Simulation summary

Task: estimate the r²SCAN result for orthorhombic Ta6Mo5Au (space group Immm, No. 71).
Answer: density of states at the Fermi level with spin-orbit coupling 0.48 per eV per atom

Task: estimate the r²SCAN result for monoclinic ScHf2 (space group C2/c, No. 15).
Answer: density of states at the Fermi level with spin-orbit coupling 0.79 per eV per atom and cohesive energy including spin-orbit coupling 5.35 eV atom⁻¹